Computed values

At the GGA-PBE level, fluorite-type zirconium dihydride shows a unit cell volume (Z = 4) of 111.1 Å³. According to MACE-MPA-0 (machine-learned potential), anatase-type zirconia has a unit cell volume (12 atoms) of 179.9 Å³. According to HSE, In4AlPSb4 (space group R3m) has a unit cell volume (hexagonal axes) of 958.6 Å³, a number of formula units Z of 3 and a volume per atom of 31.95 Å³. According to r²SCAN+rVV10, Sn2Sb2Te3Se2 (space group P-3m1) has a unit cell volume (Z = 1) of 269.9 Å³ and a volume per atom of 29.99 Å³. At the GGA-PBE level, Nb2Si (space group Fm-3m) shows a unit cell volume (Z = 4) of 221.9 Å³. At the r²SCAN level, BaAg2InSn (space group Imm2) shows a unit cell volume (10 atoms) of 271.4 Å³. According to PET-MAD-S 1.6 (machine-learned potential), potassium bromide (space group Pm-3m) has a unit cell volume (2 atoms) of 63.28 Å³ and a volume per atom of 31.64 Å³. According to EAM (force field), Fe2Ni7 (space group P-31m) has a unit cell volume of 99.34 Å³, a number of formula units Z of 1 and a volume per atom of 11.04 Å³. According to GGA-PBEsol, HfNb2CN2 (space group I4mm) has a unit cell volume of 132.7 Å³, a number of formula units Z of 2 and a volume per atom of 11.06 Å³. According to rev-vdW-DF2, GeBi3SbTe7 (space group P3m1) has a unit cell volume (Z = 1) of 407.4 Å³ and a volume per atom of 33.95 Å³. At the SevenNet-l3i5 (machine-learned potential) level, TiAg (space group P-6m2) shows a unit cell volume of 35.72 Å³ and a number of atoms in the cell of 2. At the r²SCAN+U level, Cr2TcO6 (space group P4_2/mnm) shows a unit cell volume (18 atoms) of 182.3 Å³ and a volume per atom of 10.13 Å³. At the LDA level, GeSnTe2 (space group P4/mmm) shows a unit cell volume (4 atoms) of 111.7 Å³ and a volume per atom of 27.91 Å³. At the r²SCAN level, Ru2Ag (space group R32) shows a unit cell volume (hexagonal axes) of 262.5 Å³ and a number of formula units Z of 6. At the r²SCAN level, Mg47Zn6OsN36 (space group P-6) shows a unit cell volume of 1116 Å³, a number of formula units Z of 1 and a volume per atom of 12.40 Å³. At the r²SCAN level, Sc4Ru2In5 (space group P2/m) shows a unit cell volume (11 atoms) of 232.5 Å³. According to PET-OMat-S (machine-learned potential), La2NiZn (space group Amm2) has a unit cell volume (8 atoms) of 203.6 Å³. According to r²SCAN, Ba2ScAuSe6 (space group Fm-3m) has a unit cell volume (40 atoms) of 1114 Å³. According to r²SCAN+U+rVV10, Mn5Cl8 (space group P-3m1) has a unit cell volume of 296.9 Å³ and a number of formula units Z of 1. According to EAM (force field), PdAu5Cu4 (space group Cmmm) has a unit cell volume (20 atoms) of 294.9 Å³ and a volume per atom of 14.75 Å³. At the r²SCAN level, Sr4In3 (space group C2/c) shows a unit cell volume of 1092 Å³ and a number of formula units Z of 4. At the PBEsol+D3(BJ) level, Au2GaAlSe4 (space group I-42m) shows a unit cell volume of 384.0 Å³ and a number of atoms in the cell of 16. According to GGA-PBEsol, Zr7C2N6 (space group P4332) has a unit cell volume (Z = 4) of 760.2 Å³. At the GGA-PBEsol level, Pb2TaRuO6 (space group R-3) shows a unit cell volume (hexagonal axes) of 377.7 Å³, a number of atoms in the cell of 30 and a volume per atom of 12.59 Å³.